Computed values

Compound, Symmetry, System, Method, Remark, Calculated band gap Eg [eV]
BeCd₂S₂Se, Imm2, -, HSE06, -, 2.3
Ca₃Zn₂As₄, C2/m, -, r2SCAN, -, 0.0
BaSnS3, Cmcm, -, HSE06, -, 0.8
L12 Pt₃Al, -, -0.8% (110) biaxial strain, HSE06, -, 0.0
L10 IrMn, -, "[001] axis strained by +2.25%, remaining dimensions unchanged", HSE06, -, 0.0
Rb₃As₅O₉, P31m, -, HSE06, -, 4.3
BaNi₂Cu, R3̄m, -, r2SCAN, -, 0.0
MnPdZnGa, F-43m, -, r2SCAN, -, 0.0
CrP, P63/mmc, -, HSEsol, -, 0.0
Sn2Pt2S6TeSe, Cm, -, HSE06+D3(BJ), -, 1.1
Na₂PmPuTe₄, P2/m, -, HSE06, 4f levels left out, 1.7
Ta₅W, C2/m, -, r2SCAN, -, 0.0